DFT results

Task: estimate the HSE06 result for Sr₃BN₃ (P6₃/m).
Answer: magnetic moment per atom 0.0 μB/atom

Q: What does r²SCAN+rVV10 give for K₂NbBr₄F₂ (C2/m)?
A: The magnetic moment per atom is 0.0 μB/atom.

Task: estimate the r²SCAN+rVV10 result for mercury niobium bromide (HgNbBr₆) (C2/m).
Answer: magnetic moment per atom 0.0 μB/atom

Task: estimate the r²SCAN+rVV10 result for barium bromide (BaBr₄) (P1̄).
Answer: magnetic moment per atom 0.0 μB/atom

Task: estimate the r²SCAN+rVV10 result for intermetallic Ti₂Ga₂Al (P4/m).
Answer: magnetic moment per atom 0.0 μB/atom

Task: estimate the r²SCAN result for rubidium nickel zinc oxide (Rb₂Ni₂ZnO₄) (C2/c).
Answer: magnetic moment per atom 0.0 μB/atom

Q: What does r²SCAN give for Ba₄Pm₂Cu₅TaO₁₄ (P4/mbm) (remark: 4f moments left out)?
A: The magnetic moment per atom is 0.0 μB/atom.

Task: estimate the r²SCAN result for KF2 (C2).
Answer: magnetic moment per atom 0.0 μB/atom